Calculated properties

r2SCAN+U run on Ca2CrO4Cl (Pbcm) finished: vibrational entropy (50 K) = 11.2 J/(mol K), vibrational entropy (100 K) = 46.4 J/(mol K), vibrational entropy (200 K) = 120.8 J/(mol K), vibrational entropy (298 K) = 179.2 J/(mol K), vibrational entropy (600 K) = 300.8 J/(mol K), vibrational entropy (1000 K) = 397.6 J/(mol K)
r2SCAN+rVV10 run on MgSb2F12 (C2, No. 5) finished: vibrational entropy (50 K) = 30 J/(mol K), vibrational entropy (100 K) = 98 J/(mol K), vibrational entropy (200 K) = 232 J/(mol K), vibrational entropy (298 K) = 340 J/(mol K), vibrational entropy (600 K) = 570 J/(mol K), vibrational entropy (1000 K) = 753 J/(mol K)
r2SCAN run on NaCuPO4 (P212121, No. 19) finished: vibrational entropy (50 K) = 9.1 J/(mol K), vibrational entropy (100 K) = 35.0 J/(mol K), vibrational entropy (200 K) = 88.9 J/(mol K), vibrational entropy (298 K) = 133.0 J/(mol K), vibrational entropy (600 K) = 231.0 J/(mol K), vibrational entropy (1000 K) = 313.6 J/(mol K)
r2SCAN+U run on NiRhBO5 (P-1, No. 2) finished: vibrational entropy (50 K) = 4.0 J/(mol K), vibrational entropy (100 K) = 20.0 J/(mol K), vibrational entropy (200 K) = 65.6 J/(mol K), vibrational entropy (298 K) = 111.2 J/(mol K), vibrational entropy (600 K) = 221.6 J/(mol K), vibrational entropy (1000 K) = 315.2 J/(mol K)
r2SCAN+U run on Sr2TaVO6 (I4/m) finished: vibrational entropy (50 K) = 15 J/(mol K), vibrational entropy (100 K) = 58 J/(mol K), vibrational entropy (200 K) = 146 J/(mol K), vibrational entropy (298 K) = 219 J/(mol K), vibrational entropy (600 K) = 371 J/(mol K), vibrational entropy (1000 K) = 493 J/(mol K)
r2SCAN run on wurtz-stannite Ag2CdSiS4 finished: vibrational entropy (50 K) = 54.4 J/(mol K), vibrational entropy (100 K) = 116.0 J/(mol K), vibrational entropy (200 K) = 211.2 J/(mol K), vibrational entropy (298 K) = 279.2 J/(mol K), vibrational entropy (600 K) = 410.4 J/(mol K), vibrational entropy (1000 K) = 510.4 J/(mol K)
r2SCAN+rVV10 run on C2H6KN4O4P (Fdd2, No. 43) finished: vibrational entropy (50 K) = 23 J/(mol K), vibrational entropy (100 K) = 70 J/(mol K), vibrational entropy (200 K) = 157 J/(mol K), vibrational entropy (298 K) = 230 J/(mol K), vibrational entropy (600 K) = 410 J/(mol K), vibrational entropy (1000 K) = 581 J/(mol K)
r2SCAN+rVV10 run on LiTi3S6 (P-3m1) finished: vibrational entropy (50 K) = 14 J/(mol K), vibrational entropy (100 K) = 59 J/(mol K), vibrational entropy (200 K) = 165 J/(mol K), vibrational entropy (298 K) = 248 J/(mol K), vibrational entropy (600 K) = 411 J/(mol K), vibrational entropy (1000 K) = 536 J/(mol K)
r2SCAN run on LaMg2ZnP3 (P63/mmc, No. 194) finished: vibrational entropy (50 K) = 18.2 J/(mol K), vibrational entropy (100 K) = 60.9 J/(mol K), vibrational entropy (200 K) = 142.8 J/(mol K), vibrational entropy (298 K) = 203.7 J/(mol K), vibrational entropy (600 K) = 319.2 J/(mol K), vibrational entropy (1000 K) = 406.7 J/(mol K)
r2SCAN run on Tb3NS3 (Pnma, No. 62) finished: vibrational entropy (50 K) = 23.1 J/(mol K), vibrational entropy (100 K) = 70.0 J/(mol K), vibrational entropy (200 K) = 152.6 J/(mol K), vibrational entropy (298 K) = 211.4 J/(mol K), vibrational entropy (600 K) = 326.2 J/(mol K), vibrational entropy (1000 K) = 413.7 J/(mol K)
r2SCAN+rVV10 run on EuCl3·6H2O (P2/c, No. 13) finished: vibrational entropy (50 K) = 40 J/(mol K), vibrational entropy (100 K) = 117 J/(mol K), vibrational entropy (200 K) = 260 J/(mol K), vibrational entropy (298 K) = 374 J/(mol K), vibrational entropy (600 K) = 623 J/(mol K), vibrational entropy (1000 K) = 834 J/(mol K) [experiment: standard entropy = 407 J/(mol K) for EuCl3(H2O)6 (298 K)]
r2SCAN run on PtGaO4 (I41md) finished: vibrational entropy (50 K) = 4.2 J/(mol K), vibrational entropy (100 K) = 21.0 J/(mol K), vibrational entropy (200 K) = 61.8 J/(mol K), vibrational entropy (298 K) = 99.6 J/(mol K), vibrational entropy (600 K) = 186.0 J/(mol K), vibrational entropy (1000 K) = 258.0 J/(mol K)
r2SCAN run on Sr3MgPtO6 (R-3c, No. 167) finished: vibrational entropy (50 K) = 14 J/(mol K), vibrational entropy (100 K) = 60 J/(mol K), vibrational entropy (200 K) = 162 J/(mol K), vibrational entropy (298 K) = 243 J/(mol K), vibrational entropy (600 K) = 415 J/(mol K), vibrational entropy (1000 K) = 550 J/(mol K)
r2SCAN run on Zn2SnS4 (I-42m, No. 121) finished: vibrational entropy (50 K) = 24.5 J/(mol K), vibrational entropy (100 K) = 70.7 J/(mol K), vibrational entropy (200 K) = 152.6 J/(mol K), vibrational entropy (298 K) = 212.8 J/(mol K), vibrational entropy (600 K) = 328.3 J/(mol K), vibrational entropy (1000 K) = 415.8 J/(mol K)
r2SCAN run on Ba2Si (Pnma) finished: vibrational entropy (50 K) = 31.2 J/(mol K), vibrational entropy (100 K) = 67.2 J/(mol K), vibrational entropy (200 K) = 113.4 J/(mol K), vibrational entropy (298 K) = 142.2 J/(mol K), vibrational entropy (600 K) = 193.8 J/(mol K), vibrational entropy (1000 K) = 231.6 J/(mol K)
r2SCAN+rVV10 run on AgMnInTe3 (Cm) finished: vibrational entropy (50 K) = 60.6 J/(mol K), vibrational entropy (100 K) = 128.4 J/(mol K), vibrational entropy (200 K) = 219.0 J/(mol K), vibrational entropy (298 K) = 276.0 J/(mol K), vibrational entropy (600 K) = 379.2 J/(mol K), vibrational entropy (1000 K) = 454.8 J/(mol K)
r2SCAN run on La2P3N7 (C2/c, No. 15) finished: vibrational entropy (50 K) = 8 J/(mol K), vibrational entropy (100 K) = 38 J/(mol K), vibrational entropy (200 K) = 107 J/(mol K), vibrational entropy (298 K) = 170 J/(mol K), vibrational entropy (600 K) = 326 J/(mol K), vibrational entropy (1000 K) = 466 J/(mol K)
r2SCAN run on GaO (Imm2, No. 44) finished: vibrational entropy (50 K) = 3.0 J/(mol K), vibrational entropy (100 K) = 11.0 J/(mol K), vibrational entropy (200 K) = 28.0 J/(mol K), vibrational entropy (298 K) = 42.0 J/(mol K), vibrational entropy (600 K) = 72.2 J/(mol K), vibrational entropy (1000 K) = 96.6 J/(mol K)
r2SCAN run on KNaGdTaO5 (P4/nmm) finished: vibrational entropy (50 K) = 21.6 J/(mol K), vibrational entropy (100 K) = 67.5 J/(mol K), vibrational entropy (200 K) = 152.1 J/(mol K), vibrational entropy (298 K) = 219.6 J/(mol K), vibrational entropy (600 K) = 358.2 J/(mol K), vibrational entropy (1000 K) = 468.0 J/(mol K)
r2SCAN+U run on MnOF (Imma, No. 74) finished: vibrational entropy (50 K) = 3.3 J/(mol K), vibrational entropy (100 K) = 14.4 J/(mol K), vibrational entropy (200 K) = 39.3 J/(mol K), vibrational entropy (298 K) = 60.6 J/(mol K), vibrational entropy (600 K) = 106.2 J/(mol K), vibrational entropy (1000 K) = 142.8 J/(mol K)
r2SCAN run on Ba2SiO2S2 (P21/m, No. 11) finished: vibrational entropy (50 K) = 24.5 J/(mol K), vibrational entropy (100 K) = 70.7 J/(mol K), vibrational entropy (200 K) = 145.6 J/(mol K), vibrational entropy (298 K) = 200.2 J/(mol K), vibrational entropy (600 K) = 309.4 J/(mol K), vibrational entropy (1000 K) = 395.5 J/(mol K)
r2SCAN run on Gd3MnAlS7 (P63, No. 173) finished: vibrational entropy (50 K) = 38 J/(mol K), vibrational entropy (100 K) = 119 J/(mol K), vibrational entropy (200 K) = 263 J/(mol K), vibrational entropy (298 K) = 366 J/(mol K), vibrational entropy (600 K) = 564 J/(mol K), vibrational entropy (1000 K) = 715 J/(mol K)
r2SCAN+rVV10 run on AgGaTeSe (I212121, No. 24) finished: vibrational entropy (50 K) = 35.6 J/(mol K), vibrational entropy (100 K) = 76.8 J/(mol K), vibrational entropy (200 K) = 134.8 J/(mol K), vibrational entropy (298 K) = 172.4 J/(mol K), vibrational entropy (600 K) = 240.8 J/(mol K), vibrational entropy (1000 K) = 291.2 J/(mol K)
r2SCAN+U run on NaLaCoWO6 (P21) finished: vibrational entropy (50 K) = 16 J/(mol K), vibrational entropy (100 K) = 60 J/(mol K), vibrational entropy (200 K) = 151 J/(mol K), vibrational entropy (298 K) = 224 J/(mol K), vibrational entropy (600 K) = 377 J/(mol K), vibrational entropy (1000 K) = 499 J/(mol K)